At the r²SCAN level, Ti2Zn3Ga3 in Pmmm, No. 47 shows an interband ε2 (0.5 eV) of 10, an interband ε2 (0.75 eV) of 10, an interband ε2 (1 eV) of 12, an interband ε2 (1.25 eV) of 15, an interband ε2 (1.5 eV) of 18 and an interband ε2 (2 eV) of 21.

According to r²SCAN, Zr4AgIn3 in I4/mmm, No. 139 has a net moment of 0.00 μB per atom.

At the r2SCAN shifted to the HSE06 gap level, SrPtS3 in Pnma, No. 62 shows a refractive index at long wavelengths of 3.20, an electronic permittivity of 10.2, a refractive index at 589 nm of 4.75, a birefringence at long wavelengths of 0.586, a birefringence at 589 nm of 1.987 and an onset of direct absorption at 1 per μm of 2.00 eV.

At the r2SCAN+U level, Mg2Mn3O8 in R-3m, No. 166 shows a nearest neighbours (Mn–O) of 1.90 Å and a nearest neighbours (Mg–O) of 2.05 Å.

At the HSE06 level, CB electrons in half-Heusler DyNiSb shows a Seebeck coefficient at 600 K (doping 1e+18 per cm³) of -99 μV/K, a Seebeck coefficient at 600 K (doping 1e+19 per cm³) of -432 μV/K, a Seebeck coefficient at 600 K (doping 1e+20 per cm³) of -264 μV/K and a Seebeck coefficient at 600 K (doping 1e+21 per cm³) of -91 μV/K.

At the r²SCAN level, AgAuNb2Se4 in P-3m1, No. 164 shows an energy of formation of -0.69 eV per atom.

At the r²SCAN level, NdPd3S4 in Pm-3n shows a shear modulus of 34.0 GPa, a Young's modulus of 92.7 GPa, a Poisson ratio of 0.36, a density of 6.43 g/cm³, a hydrostatic bulk modulus of 112 GPa and a universal anisotropy index of 0.00.

According to r²SCAN, bromellite (BeO) has an electron Frohlich coupling of 1.51, an electron polaron binding of 211 meV, an electron polaron mass of 0.79 m_e, a hole Frohlich coupling of 2.80, a hole polaron binding of 400 meV and a hole polaron mass of 4.0 m_e.

According to r²SCAN, RbKBr2F2 in Cmcm (+3% biaxial strain in the (100) plane, other dimensions held) (remark: without LO-TO splitting) has a top optical phonon of 273 cm⁻¹.

At the r²SCAN level, Sc4PtZn3 in Pmmm shows an elastic constant (C44) of 31.6 GPa, an elastic constant (C55) of 74.6 GPa and an elastic constant (C66) of 75.8 GPa.

According to r2SCAN+U, MnNb3O6 in C2/m, No. 12 has a bulk modulus of 194 GPa.

According to r2SCAN with HSE06 band edges, Na at the Ba position (Na(Ba)) in Ba2Si in Pnma, No. 62 (Wyckoff 4c, x = 0.15, y = 0.25, z = 0.58, in the chemical potential limit that most favors the defect) has a formation energy with Fermi level at valence band top (charge 0) of 0.68 eV and a formation energy with Fermi level at valence band top (charge -1) of 0.69 eV.

At the r2SCAN+rVV10 level, TlHgIrCl6 in P312, No. 149 shows a volume of 28.1 Å³ per atom.

At the r²SCAN level, Re2SbO6 in C2/c, No. 15 shows an elastic constant (C11) of 304 GPa, an elastic constant (C12) of 86.0 GPa, an elastic constant (C13) of 50.6 GPa, an elastic constant (C22) of 262 GPa, an elastic constant (C23) of 174 GPa and an elastic constant (C33) of 330 GPa.

At the BEEF-vdW level, Mg2AgAlTe4 in I-42m, No. 121 shows a mean electron mass of 0.15 electron masses.

According to r²SCAN, Au diffusing interstitially in fluorite-type CaF2 (1- charge state) (remark: In r2SCAN a form with the displaced host atom further from the guest, or the host further rearranged, lies up to 0.6 eV below the lowest compact form; The lowest form's or the saddle's largest moves, in the smaller cell and then in HSE06, add up to over 0.8 Å, so HSE06's value is less sure) has a migration barrier (within the (1 1 1) plane) of 0.12 eV and a upper bound on the migration barrier (in all three dimensions) of 0.20 eV.